Simulation summary

Compound  Space group  Method  Result
V2FeNi9  P4/mmm, #123  r²SCAN  μ_0M 0.55 T; spin polarization P at the Fermi energy 55 %
Y3Au2Si3  Cmcm, #63  r²SCAN  μ_0M 0.079 T; spin polarization P at the Fermi energy 22 %
CsPbCo2Br8  R-3, #148  r2SCAN+U+rVV10  μ_0M 0.16 T; spin polarization P at the Fermi energy -2 %
FeNi6Cu  P4/mmm, #123  r²SCAN  μ_0M 0.92 T; spin polarization P at the Fermi energy -60 %
NaHg3F8  Pm-3m, #221  r²SCAN  μ_0M 0.071 T; spin polarization P at the Fermi energy -100 %
CrSnO4  P2_1/c, #14  r²SCAN  μ_0M 0.36 T
Ta2MnRu5B2  P4/mbm, #127  r²SCAN  μ_0M 0.26 T; spin polarization P at the Fermi energy 43 %
Ni2PdCu6  P-6m2, #187  r²SCAN  μ_0M 0.074 T; spin polarization P at the Fermi energy -19 %
HfFe4Rh  F-43m  r²SCAN  μ_0M 1.51 T; spin polarization P at the Fermi energy -62 %
CoCr4Te8  P-3m1, #164  r²SCAN  μ_0M 0.41 T; spin polarization P at the Fermi energy 46 %
Ba6AuN3  P2_1/m, #11  r2SCAN+rVV10  μ_0M 0.016 T; spin polarization P at the Fermi energy -12 %
Co2PdTe3  P21/m  r2SCAN+rVV10  μ_0M 0.008 T; spin polarization P at the Fermi energy 14 %